FeCoPt2B2 (space group Fmm2) was studied in revTPSS (remark: another spin order may be lower), where its total spin moment equals 3.74 μB/formula unit.
Within r²SCAN+rVV10, AuHgP (space group F-43m) is found to have a total spin moment of 0.00 μB/formula unit.
Within r2SCAN, BaCoGa6 (space group P4/mmm) is found to have a total spin moment of 0.00 μB/formula unit.
Within r2SCAN, Mn3Ni12Sn (space group P4/mmm) is found to have a total spin moment of 17.38 μB/formula unit.
Mo3Mn8Si8 (space group Pnma) was studied in r2SCAN, where its total spin moment equals 0.00 μB/formula unit.
Within r²SCAN+rVV10, KInSe2 (space group I4/mcm) is found to have a total spin moment of 0.00 μB/formula unit.
Within r²SCANh, SrCuP (space group P63/mmc) is found to have a total spin moment of 0.00 μB/formula unit.
Within HSE06, KGaTe2 (space group Fdd2) is found to have a total spin moment of 0.00 μB/formula unit.
Within HSE06, AgZnInTe3 (space group I-42d) is found to have a total spin moment of 0.00 μB/formula unit.
Within HSE06, V3Ag (space group Pm-3n) (remark: another spin order may be lower) is found to have a total spin moment of 2.56 μB/formula unit.
Within HSE06, TaMo2O6 (space group P42/mnm) is found to have a total spin moment of 0.00 μB/formula unit.
Bi2Ge3Se6 (space group R3m) was studied in rev-vdW-DF2, where its total spin moment equals 0.00 μB/formula unit.